First-principles data

Formula, Space group, Case, Functional, Remark, Result, lab value
ordered AgTe0.5S1.5, No. 9, carriers: holes, "HSE06 with spin-orbit coupling where it matters, at 300 K", -, valence-band DOS effective mass md* from HSE06 2.10 m0, -
ZnGa8Al2, No. 12, -, r²SCAN, -, PDOS(EF) of zinc 3d orbitals per eV per atom of Zn 0.017; PDOS(EF) of gallium 4s orbitals per eV per atom of Ga 0.099; PDOS(EF) of gallium 4p orbitals per eV per atom of Ga 0.26; PDOS(EF) of aluminum 3p orbitals per eV per atom of Al 0.19, -
Sr2Bi2O2Te3, No. 12, temperature: 600 K, r2SCAN+rVV10, -, frequency at which the normalised accumulated lattice thermal conductivity for 100 nm crystallites reaches 50% 40 cm⁻¹; frequency at which the normalised accumulated lattice thermal conductivity for 100 nm crystallites reaches 90% 138 cm⁻¹, -
LuNi2B2C, No. 139, -, r²SCAN, -, "TCR at room temperature 0.41 % per K; volume resistivity at 77 K 5.3 μΩ cm; 300 K resistivity of a 8 nm line along the most conductive of the three axes 51 μΩ cm; current-weighted electron mean free path at room temperature 3.0 nm; τ_Drude (300 K) 5.1 fs; κe (Wiedemann–Franz, 300 K) 18 W/mK", -
SnS2, No. 122, -, HSE, -, calculated minimum direct band gap 3.018 eV, "SnS2 (CdI2 type (C6), P-3m1): smallest direct gap 2.88 eV (direct transition, optical absorption)"
Bi12FeO20, No. 23, -, r2SCAN+U, -, elastic stiffness constant C44 17.9 GPa; elastic stiffness constant C55 20.4 GPa; elastic stiffness constant C66 26.8 GPa, -
LiBa3Ru2O9, No. 63, "(010) surface plane, terminated by Ba over a half layer of Li2O2 and 4 O", r²SCAN, -, outward relaxation of surface Ba atoms relative to the slab center -0.23 angstrom, -
KClF6, No. 166, (11-20) plane strained biaxially by -0.8%, BLYP+D3, -, calculated minimum direct band gap 2.756 eV, -
Y3AlVS7, No. 173, temperature: 300 K, r²SCAN, -, a-axis lattice thermal conductivity 1.7 W/mK; κL along b 1.7 W/mK; κph ∥ c 3.1 W/mK, -
La2IrIn, P4/mmm, -, r²SCAN, -, zz component of the La electric-field-gradient tensor in its principal axis system -1.92 ×10²¹ V/m²; (Vxx − Vyy)/Vzz at the La site 0.00; La quadrupolar coupling magnitude 9.57 MHz; position of the highest-frequency peak in the lanthanum NQR spectrum 2.05 MHz; zz component of the In electric-field-gradient tensor in its principal axis system -12.4 ×10²¹ V/m²; (Vxx − Vyy)/Vzz at the In site 0.00, -
BeZn3S2Se2, No. 38, -, GW (G0W0 from r2SCAN), -, calculated band gap 3.4 eV, -
C10H6Cl3NO2S, No. 2, -, r2SCAN+rVV10, -, E_above_hull 317 meV per atom; cohesive energy (E_coh) 4.88 eV/atom; mass density 1.84 g/cm3, -
FeCo4Ga, No. 12, -, r²SCAN, -, net magnetization 1.6 μB/atom, -
Sc5TiRu8In2, No. 10, -, MACE-MPA-0 (machine-learned potential), -, cell volume per atom 16 Å3/atom, -
Ca2MgO3, No. 164, point defect Cs_Ca, "r2SCAN, against HSE06's band edges", -, "acceptor ionization energy 1.58 eV; min(ET − EV, EC − ET) for the deepest defect level 1.58 eV", -
Al2GeTe, I-42d, "(110) surface, ending in Al over GeTe, from the bulk band edges", r2SCAN+rVV10, -, VBM depth below vacuum 5.1 eV, -
Cu2MoO4, No. 70, "(110) surface plane, terminated by O over Cu2MoO2", r²SCAN, -, γ_surf 0.3 J m-2, -
ML antimonene supported on VSe2, -, -, r2SCAN+rVV10, -, unrelaxed W_sep 0.272 J m-2; interfacial separation d_int 3.39 angstrom; contact work function 5.19 eV; E_vac(with sheet) − E_vac(without sheet) -0.448 eV, -
Zr3Al3C5, No. 194, point defect O_i, DFT-LDA, -, partial atomic volume of a single added O atom 8.2 Å³; M_tot(host cell + one O atom) − M_tot(host cell) 0.00 Bohr magnetons, -
Au2GeTe2, P21/c, -, r2SCAN+rVV10 shifted to the HSE06 gap, -, long-wavelength refractive index 4.24; electronic dielectric constant 18.0; real refractive index (589 nm) 3.88; static electronic birefringence 0.665; Δn at 589 nm 0.718; direct optical absorption onset E_onset at 1 μm⁻¹ 0.78 eV, -
Rb3CeTh2Se6, No. 12, -, r2SCAN+rVV10, -, DOS at the Fermi level (SOC included) 0.73 per eV per atom, -
glassy Ta-Nb-Zr-Ga-O (cation ratio Ta:Nb:Zr:Ga = 59:22:10:9), -, -, r2SCAN+rVV10, a learned potential made the glass, harmonic specific heat at 500 K 0.408 J g⁻¹ K⁻¹; harmonic specific heat at 600 K 0.424 J g⁻¹ K⁻¹, -
triclinic Ca2V2O7(001) deposited on rhombohedral MoS2(0001), -, -, r2SCAN+rVV10, -, work of separation 0.36 J m-2; shortest interatomic distance across the interface 2.83 angstrom; interface dipole (ID) 0.14 eV, -
CdZnTeSe, No. 9, temperature: 300 K, r2SCAN+rVV10, -, lattice heat conductivity 4.9 W/mK; lattice thermal conductivity without isotope scattering 4.9 W/mK; lattice thermal conductivity at a grain size of 100 nm 2.4 W/mK; lattice heat diffusivity 3.4 mm²/s; volumetric specific heat at constant volume 1.42 MJ/(m³ K); heat-capacity-weighted anharmonic linewidth-to-frequency ratio in percent 1.7, -